Simulation summary

Q: What does r²SCAN give for GaAgCa6 [I4/mmm]?
A: The ε″ (interband, 3 eV) is 3.5 and the ε″ (interband, 5 eV) is 3.6.

Q: What does r²SCAN give for Ba2InSn3 [Fmmm]?
A: The ε″ (interband, 3 eV) is 11 and the ε″ (interband, 5 eV) is 5.7.

Task: estimate the r²SCAN result for Y3AgAu2Zn2In [Amm2].
Answer: ε″ (interband, 3 eV) 12 and ε″ (interband, 5 eV) 5.7

Q: What does r²SCAN give for AlZr [P4/mmm]?
A: The ε″ (interband, 3 eV) is 15 and the ε″ (interband, 5 eV) is 9.7.

Q: What does r²SCAN give for CuPt5Mg2 [I4/mmm]?
A: The ε″ (interband, 3 eV) is 11 and the ε″ (interband, 5 eV) is 5.5.

Q: What does r²SCAN give for Pd2Mg3La2 [C2/m]?
A: The ε″ (interband, 0.5 eV) is 53, the ε″ (interband, 0.75 eV) is 44, the ε″ (interband, 1 eV) is 35, the ε″ (interband, 1.25 eV) is 32, the ε″ (interband, 1.5 eV) is 27 and the ε″ (interband, 2 eV) is 18.

Task: estimate the r²SCAN result for Ni5B2P [I4/mcm].
Answer: ε″ (interband, 0.5 eV) 48, ε″ (interband, 0.75 eV) 43, ε″ (interband, 1 eV) 34, ε″ (interband, 1.25 eV) 29, ε″ (interband, 1.5 eV) 25 and ε″ (interband, 2 eV) 15

Q: What does r²SCAN give for Ga5Ir2Ba2 [P4/mmm]?
A: The ε″ (interband, 0.5 eV) is 8.1, the ε″ (interband, 0.75 eV) is 3.5, the ε″ (interband, 1 eV) is 4.5, the ε″ (interband, 1.25 eV) is 8.1, the ε″ (interband, 1.5 eV) is 9.4 and the ε″ (interband, 2 eV) is 11.

Q: What does r²SCAN give for Pt2Pd8Ge [C2/m]?
A: The ε″ (interband, 0.5 eV) is 161, the ε″ (interband, 0.75 eV) is 91, the ε″ (interband, 1 eV) is 60, the ε″ (interband, 1.25 eV) is 42, the ε″ (interband, 1.5 eV) is 32 and the ε″ (interband, 2 eV) is 19.

Q: What does r²SCAN give for AuAsTeO6 [P-31c]?
A: The ε″ (interband, 3 eV) is 0.68 and the ε″ (interband, 5 eV) is 1.5.

Task: estimate the r²SCAN result for Ga2Pt3PdLa2 [P3m1].
Answer: ε″ (interband, 0.5 eV) 95, ε″ (interband, 0.75 eV) 49, ε″ (interband, 1 eV) 32, ε″ (interband, 1.25 eV) 20, ε″ (interband, 1.5 eV) 12 and ε″ (interband, 2 eV) 8.5

Q: What does r2SCAN+rVV10 give for AuGeTe [P1]?
A: The ε″ (interband, 0.5 eV) is 7.8, the ε″ (interband, 0.75 eV) is 12, the ε″ (interband, 1 eV) is 13, the ε″ (interband, 1.25 eV) is 16, the ε″ (interband, 1.5 eV) is 19 and the ε″ (interband, 2 eV) is 21.

Q: What does r²SCAN give for Pr7Li8Ge10 [Cmmm]?
A: The ε″ (interband, 3 eV) is 14 and the ε″ (interband, 5 eV) is 9.3.

Task: estimate the r²SCAN result for AuMnLaGe2 [I-4m2].
Answer: ε″ (interband, 0.5 eV) 18, ε″ (interband, 0.75 eV) 33, ε″ (interband, 1 eV) 28, ε″ (interband, 1.25 eV) 22, ε″ (interband, 1.5 eV) 16 and ε″ (interband, 2 eV) 17

Q: What does r²SCAN give for GaCrMo [I4mm]?
A: The ε″ (interband, 3 eV) is 24 and the ε″ (interband, 5 eV) is 11.

Q: What does r²SCAN give for Mo2N [P63/mmc]?
A: The ε″ (interband, 3 eV) is 26 and the ε″ (interband, 5 eV) is 19.

Q: What does r²SCAN give for ZnRhY [P-62m]?
A: The ε″ (interband, 0.5 eV) is 72, the ε″ (interband, 0.75 eV) is 39, the ε″ (interband, 1 eV) is 47, the ε″ (interband, 1.25 eV) is 39, the ε″ (interband, 1.5 eV) is 26 and the ε″ (interband, 2 eV) is 19.

Task: estimate the r²SCAN result for RhV3 [Pm-3n].
Answer: ε″ (interband, 0.5 eV) 96, ε″ (interband, 0.75 eV) 94, ε″ (interband, 1 eV) 53, ε″ (interband, 1.25 eV) 55, ε″ (interband, 1.5 eV) 64 and ε″ (interband, 2 eV) 39

Q: What does r²SCAN give for Pd2GeSi [Pmc21]?
A: The ε″ (interband, 0.5 eV) is 49, the ε″ (interband, 0.75 eV) is 29, the ε″ (interband, 1 eV) is 22, the ε″ (interband, 1.25 eV) is 17, the ε″ (interband, 1.5 eV) is 18 and the ε″ (interband, 2 eV) is 20.

Q: What does r²SCAN give for Ga4Ir2Ba3 [C2/m]?
A: The ε″ (interband, 0.5 eV) is 63, the ε″ (interband, 0.75 eV) is 36, the ε″ (interband, 1 eV) is 25, the ε″ (interband, 1.25 eV) is 18, the ε″ (interband, 1.5 eV) is 16 and the ε″ (interband, 2 eV) is 13.

Q: What does r²SCAN give for Ga2Pt4NiSc [P4/mmm]?
A: The ε″ (interband, 0.5 eV) is 31, the ε″ (interband, 0.75 eV) is 32, the ε″ (interband, 1 eV) is 40, the ε″ (interband, 1.25 eV) is 38, the ε″ (interband, 1.5 eV) is 34 and the ε″ (interband, 2 eV) is 22.

Q: What does r²SCAN give for Ga2ZrHf [I41md]?
A: The ε″ (interband, 0.5 eV) is 50, the ε″ (interband, 0.75 eV) is 27, the ε″ (interband, 1 eV) is 30, the ε″ (interband, 1.25 eV) is 26, the ε″ (interband, 1.5 eV) is 25 and the ε″ (interband, 2 eV) is 13.

Q: What does r²SCAN give for Au2Sc7Te2 [Imm2]?
A: The ε″ (interband, 0.5 eV) is 37, the ε″ (interband, 0.75 eV) is 29, the ε″ (interband, 1 eV) is 25, the ε″ (interband, 1.25 eV) is 20, the ε″ (interband, 1.5 eV) is 19 and the ε″ (interband, 2 eV) is 13.

Task: estimate the r²SCAN result for In2Pd3Na3 [P-62m].
Answer: ε″ (interband, 0.5 eV) 46, ε″ (interband, 0.75 eV) 33, ε″ (interband, 1 eV) 28, ε″ (interband, 1.25 eV) 16, ε″ (interband, 1.5 eV) 10 and ε″ (interband, 2 eV) 11

Q: What does r²SCAN give for Sn3AlIr4Y2 [P-4m2]?
A: The ε″ (interband, 3 eV) is 12 and the ε″ (interband, 5 eV) is 8.2.

Q: What does r²SCAN give for Sc4Pd3Pt2 [C2/m]?
A: The ε″ (interband, 0.5 eV) is 70, the ε″ (interband, 0.75 eV) is 50, the ε″ (interband, 1 eV) is 34, the ε″ (interband, 1.25 eV) is 26, the ε″ (interband, 1.5 eV) is 18 and the ε″ (interband, 2 eV) is 12.

Q: What does r²SCAN give for TaNb4Pt [P21/m]?
A: The ε″ (interband, 0.5 eV) is 131, the ε″ (interband, 0.75 eV) is 89, the ε″ (interband, 1 eV) is 61, the ε″ (interband, 1.25 eV) is 50, the ε″ (interband, 1.5 eV) is 41 and the ε″ (interband, 2 eV) is 27.

Task: estimate the r²SCAN result for MnNiRhGe [I-4m2].
Answer: ε″ (interband, 3 eV) 13 and ε″ (interband, 5 eV) 8.7

Q: What does r²SCAN give for InAuMg2La [I4mm]?
A: The ε″ (interband, 0.5 eV) is 70, the ε″ (interband, 0.75 eV) is 44, the ε″ (interband, 1 eV) is 26, the ε″ (interband, 1.25 eV) is 24, the ε″ (interband, 1.5 eV) is 20 and the ε″ (interband, 2 eV) is 15.

Task: estimate the r²SCAN result for MoW2NbB4 [Amm2].
Answer: ε″ (interband, 0.5 eV) 99, ε″ (interband, 0.75 eV) 70, ε″ (interband, 1 eV) 47, ε″ (interband, 1.25 eV) 32, ε″ (interband, 1.5 eV) 27 and ε″ (interband, 2 eV) 16

Q: What does r²SCAN give for Cu2IrGa [F-43m]?
A: The ε″ (interband, 3 eV) is 9.2 and the ε″ (interband, 5 eV) is 7.4.

Task: estimate the r²SCAN result for NbWMo2 [Immm].
Answer: ε″ (interband, 3 eV) 20 and ε″ (interband, 5 eV) 23